DFT results

DFT-r2SCAN predicts that tetragonal ZrCoGaAl4 [#123] has a volumetric mass density of 4.91 g/cc, an E_coh of 4.44 eV per atom and a density of states at the Fermi energy of 0.275 per eV per atom.
DFT-r2SCAN gives TaWB4 [P63mc] a volumetric mass density of 12.00 g/cc, an E_coh of 7.31 eV per atom and a density of states at the Fermi energy of 0.24 per eV per atom.